Calculated properties

ordered CoSe0.5S0.5 [P-3m1, trigonal] by MACE-MPA-0 (machine-learned potential) -> unit cell volume 220.5 Å³, number of atoms in the cell 16
KCu9Si4 [I4/mcm, tetragonal] by r2SCAN -> unit cell volume 758.2 Å³, number of formula units Z 4, volume per atom 13.54 Å³